Simulation summary

At the MACE-MPA-0 (machine-learned potential) level, K2Zn2O3 (P21/c) shows a cell volume (14 atoms) of 219.5 Å³.

According to DFT (r2SCAN), Pd3Cu3Ag (P63/m) has a cell volume (Z = 2) of 194.2 Å³.

At the DFT-PBEsol level, Sc4SiGeS2 (P2/m) shows a cell volume of 147.9 Å³, a number of formula units Z of 1 and a volume per atom of 18.49 Å³.

At the r2SCAN+rVV10 level, CsErHgS3 (Cmcm) shows a cell volume of 663.4 Å³ and a number of atoms in the cell of 24.

At the r2SCAN+D3(BJ) level, HfS2 (P63/mmc) shows a cell volume (Z = 2) of 132.6 Å³.

At the DFT (LDA) level, Mg4CuAg (P4/mmm) shows a cell volume (Z = 1) of 105.0 Å³ and a volume per atom of 17.50 Å³.

At the HSE06+D3 level, Sn3S4 (P21/c) shows a cell volume (14 atoms) of 321.4 Å³ and a volume per atom of 22.96 Å³.

At the r2SCAN0 level, Ba24Sr7PbO32 (R3m) shows a cell volume (hexagonal axes) of 3880 Å³ and a number of formula units Z of 3.

At the DFT-PBEsol level, HfTiPd4 (P4/mmm) shows a cell volume of 94.19 Å³, a number of formula units Z of 1 and a volume per atom of 15.70 Å³.

According to r2SCAN+rVV10, AcS (P63/mmc) has a cell volume of 115.1 Å³, a number of atoms in the cell of 4 and a volume per atom of 28.78 Å³.

According to hybrid DFT (HSE06), TaWC2 (Imm2) has a cell volume (Z = 4) of 173.1 Å³ and a volume per atom of 10.82 Å³.

At the hybrid DFT (HSE06) level, BaNi2Ga5 (Immm) shows a cell volume of 291.0 Å³, a number of atoms in the cell of 16 and a volume per atom of 18.19 Å³.

At the r2SCAN+rVV10 level, BaAgCuSiSe4 (I-4) shows a cell volume of 392.8 Å³ and a number of atoms in the cell of 16.

At the hybrid DFT (HSE06) level, AgAuGeO2 (C2/c) shows a cell volume of 329.2 Å³ and a number of formula units Z of 4.

According to OFR2, V3Pd4 (P6/mmm) has a cell volume (7 atoms) of 97.17 Å³.

According to rVV10, 1T-WSe2 (P-3m1) has a cell volume of 64.77 Å³ and a number of atoms in the cell of 3.

At the DFT-PBEsol level, Ba2AuP (R-3m) shows a cell volume (hexagonal axes) of 419.4 Å³, a number of formula units Z of 3 and a volume per atom of 34.95 Å³.

According to EAM (force field), FePd5 (Cm) has a cell volume (Z = 2) of 171.9 Å³ and a volume per atom of 14.33 Å³.

According to PET-OMAD-S (machine-learned potential), rock-salt CsH (Fm-3m) has a cell volume of 244.5 Å³ and a number of atoms in the cell of 8.

At the hybrid DFT (HSE06) level, AgAlS2 (R-3m) shows a cell volume (hexagonal axes, 12 atoms) of 237.2 Å³.

At the r2SCAN+rVV10 level, AgSn4Se5 (I4/m) shows a cell volume (Z = 2) of 502.8 Å³ and a volume per atom of 25.14 Å³.

According to PET-OMat-S (machine-learned potential), Ta5VRhNi (Pmm2) has a cell volume of 130.1 Å³, a number of atoms in the cell of 8 and a volume per atom of 16.26 Å³.

At the DFT (r2SCAN) level, BaAl2 (Fd-3m) shows a cell volume (Z = 8) of 615.1 Å³ and a volume per atom of 25.63 Å³.

According to DFT-PBE, ilmenite NaNbO3 has a cell volume (hexagonal axes) of 398.0 Å³ and a number of formula units Z of 6.